{"formula": "BaMnFeF7", "sg": "Cc, #9", "experiment": "BaMnFeF7 (P21/c): Néel temperature 85 K", "xc": "r²SCAN+U", "AFM–PM transition temperature TN [K]": 59, "TMF [K]": 155, "asymptotic Curie temperature [K]": -130, "magnon bandwidth [meV]": 19, "spin-wave velocity along the fastest direction [km/s]": 3.3, "spin-wave velocity along the slowest direction [km/s]": 2.0}
{"formula": "Li2FeTiO4", "sg": "Cc", "xc": "r²SCAN", "AFM–PM transition temperature TN [K]": 382, "TMF [K]": 528, "asymptotic Curie temperature [K]": -486, "magnon bandwidth [meV]": 73, "spin-wave velocity along the fastest direction [km/s]": 27}
{"formula": "MnPtO4", "sg": "P21/c, #14", "xc": "r²SCAN+U", "AFM–PM transition temperature TN [K]": 49, "TMF [K]": 72, "asymptotic Curie temperature [K]": -16, "magnon bandwidth [meV]": 21, "spin-wave velocity along the fastest direction [km/s]": 5.6, "spin-wave velocity along the slowest direction [km/s]": 1.7}
{"formula": "SrCo4O8", "sg": "C2/m", "xc": "r²SCAN+U", "AFM–PM transition temperature TN [K]": 50, "TMF [K]": 104, "asymptotic Curie temperature [K]": -57, "magnon bandwidth [meV]": 63, "spin-wave velocity along the fastest direction [km/s]": 21, "spin-wave velocity along the slowest direction [km/s]": 1.9}
{"formula": "Bi2ScCrO6", "sg": "P21/c", "xc": "r²SCAN+U", "AFM–PM transition temperature TN [K]": 4.3, "TMF [K]": 6.9, "asymptotic Curie temperature [K]": -8.0, "magnon bandwidth [meV]": 1.8, "spin-wave velocity along the fastest direction [km/s]": 0.81}
{"formula": "CsAgRuCl6", "sg": "C2, #5", "xc": "r²SCAN+rVV10", "AFM–PM transition temperature TN [K]": 14, "TMF [K]": 27, "asymptotic Curie temperature [K]": -29, "magnon bandwidth [meV]": 7.4, "spin-wave velocity along the fastest direction [km/s]": 6.0, "spin-wave velocity along the slowest direction [km/s]": 0.97}
{"formula": "CsK2PdO2", "sg": "Pnnm, #58", "xc": "r²SCAN+rVV10", "AFM–PM transition temperature TN [K]": 1.8, "TMF [K]": 3.7, "asymptotic Curie temperature [K]": 0.10, "magnon bandwidth [meV]": 2.5, "spin-wave velocity along the fastest direction [km/s]": 1.0}
{"formula": "NaMnGeF5", "sg": "C2/c", "xc": "r²SCAN+U", "AFM–PM transition temperature TN [K]": 6.1, "TMF [K]": 24, "asymptotic Curie temperature [K]": -24}
{"formula": "Sr2YCo2GaO7", "sg": "Ima2, #46", "xc": "r²SCAN", "AFM–PM transition temperature TN [K]": 124, "TMF [K]": 240, "asymptotic Curie temperature [K]": -243, "magnon bandwidth [meV]": 47, "spin-wave velocity along the fastest direction [km/s]": 18}
{"formula": "LaFeCoSi2", "sg": "I-4m2, #119", "xc": "r²SCAN", "AFM–PM transition temperature TN [K]": 265, "TMF [K]": 568, "asymptotic Curie temperature [K]": -1130, "magnon bandwidth [meV]": 373}
{"formula": "FeSn2F11", "sg": "Ibam, #72", "xc": "r²SCAN+U", "AFM–PM transition temperature TN [K]": 13, "TMF [K]": 20, "asymptotic Curie temperature [K]": -21, "magnon bandwidth [meV]": 2.1, "spin-wave velocity along the fastest direction [km/s]": 1.2, "spin-wave velocity along the slowest direction [km/s]": 0.76}
{"formula": "Ca2CrNbO6", "sg": "I4/m, #87", "xc": "r²SCAN+U", "AFM–PM transition temperature TN [K]": 35, "TMF [K]": 55, "asymptotic Curie temperature [K]": -112, "magnon bandwidth [meV]": 13, "spin-wave velocity along the fastest direction [km/s]": 7.9, "spin-wave velocity along the slowest direction [km/s]": 3.2}
{"formula": "NbV2O6", "sg": "P1, #1", "xc": "r²SCAN+U", "AFM–PM transition temperature TN [K]": 49, "TMF [K]": 115, "asymptotic Curie temperature [K]": 18, "magnon bandwidth [meV]": 62, "spin-wave velocity along the fastest direction [km/s]": 3.5, "spin-wave velocity along the slowest direction [km/s]": 1.1}
{"formula": "manganese(II) orthogermanate", "sg": "Pnma, #62", "experiment": "Néel temperature 47 K (olivine, highest of three magnetic transitions), Curie-Weiss temperature -162 K (α, olivine, powder, Curie-Weiss fit above 60 K, magnetic susceptibility)", "xc": "r²SCAN+U", "AFM–PM transition temperature TN [K]": 44, "TMF [K]": 73, "asymptotic Curie temperature [K]": -109}
{"formula": "Rb2MoI2Cl4", "sg": "I4/mmm, #139", "xc": "r²SCAN+U+rVV10", "AFM–PM transition temperature TN [K]": 17, "TMF [K]": 22, "asymptotic Curie temperature [K]": -23, "magnon bandwidth [meV]": 5.9, "spin-wave velocity along the fastest direction [km/s]": 4.7, "spin-wave velocity along the slowest direction [km/s]": 3.2}
{"formula": "Y8CoZn2", "sg": "C2/m", "xc": "r²SCAN", "AFM–PM transition temperature TN [K]": 157, "TMF [K]": 228, "magnon bandwidth [meV]": 124}